We ran r2SCAN on LaScGa (P4/nmm, tetragonal) and found that its Ga 4s electron count per atom (filled states) is 1.2, its centre of gravity of the occupied Ga 4s states with respect to the Fermi energy is -6.11 eV, its Ga 4p electron count per atom (filled states) is 2.6 and its centre of gravity of the occupied Ga 4p states with respect to the Fermi energy is -1.42 eV.

When the (100) face of Sr₂NiBi (Pnma, orthorhombic) is calculated with PBEsol, the surface energy σ is 0.63 J/m².

We ran PBEsol+D3(BJ) on a (110) thin film of KNa₂P (thickness ≈ 8 Å, indices referred to the ordered cell) and found that its E_vac − E_CBM is 2.97 eV.

We ran PET-MAD-S 1.6 (machine-learned potential) on rock-salt TiC (Fm3̄m, cubic) ([111] axis strained uniaxially by +1%) and found that its strain energy per atom is 1.264 meV per atom and its tension-positive uniaxial stress is 4.072 GPa.

When MoSTe (Cm) (+3% uniaxial strain along [010], other dimensions held) is calculated with PET-OMat-S+D3(BJ) (machine-learned potential) (remark: without LO-TO splitting), the maximum zone-center phonon frequency (no LO-TO splitting) is 410 cm^-1.

When C₇H₁₄NNaO₉P₂ (P1̄, triclinic) is calculated with r²SCAN+rVV10, the ratio of bulk modulus to shear modulus is 2.23, the speed of sound (longitudinal) is 4.86 km/s, the transverse wave speed cT is 2.57 km/s, the Debye velocity is 2.88 km/s, the Debye characteristic temperature is 411 K and the minimum lattice thermal conductivity is 1.3 W/mK.

When Sr₂Ag₆Al₃ (R3̄c, rhombohedral) is calculated with r2SCAN, the ε″ (interband, 3 eV) is 10 and the ε″ (interband, 5 eV) is 4.1.

We ran rev-vdW-DF2 on Hg₃S₂Se (C2/c, monoclinic) and found that its orientationally averaged effective hole mass (harmonic average) is 0.671 m0.